{"formula": "manganese(II) sulfide", "sg": "Fm-3m", "xc": "GGA-PBE", "remark": "other calculations of this phase find no net moment", "total magnetic moment per formula unit [μB]": 4.46}
{"formula": "Mn2ZrSnO6", "sg": "R3", "xc": "r²SCAN", "magnetic moment [μB per formula unit]": 0.00}
{"formula": "RbGaBr4", "sg": "Pnma", "xc": "HSEsol", "net moment [μB/formula unit]": 0.00}
{"formula": "AuScTe3", "sg": "P2/m", "xc": "r2SCAN+rVV10", "total magnetic moment [μB/formula unit]": 0.00}
{"formula": "PbSi2O6", "sg": "C2/c", "xc": "r2SCAN+rVV10", "net moment [μB/formula unit]": 0.00}
{"formula": "AgCo3GeO8", "sg": "R-3m", "xc": "r²SCAN", "remark": "the magnetic order is undecided", "total magnetic moment [μB per formula unit]": 1.96}
{"formula": "MoGaOCl4", "sg": "C2", "xc": "r²SCAN", "remark": "another spin order may be lower", "magnetic moment per formula unit [μB]": 1.00}
{"formula": "LuSCl", "sg": "Pmmn", "xc": "r2SCAN+D4", "total magnetic moment [μB/formula unit]": 0.00}
{"formula": "Mn3SnGe2", "sg": "P6/mmm", "xc": "PBEsol+SOC", "remark": "other calculations of this phase find no net moment", "net moment per formula unit [μB]": 5.6}
{"formula": "ScMn6Sn6", "sg": "P6/mmm", "xc": "GGA-PBEsol", "remark": "other calculations of this phase find no net moment", "magnetic moment [μB/formula unit]": 12.78}
{"formula": "nickel trifluoride", "sg": "R-3", "xc": "r²SCAN", "total spin moment per formula unit [μB]": 1.0}
{"formula": "K2S2O5", "sg": "P2_1/m", "xc": "r2SCAN+rVV10", "total spin moment [μB/formula unit]": 0.00}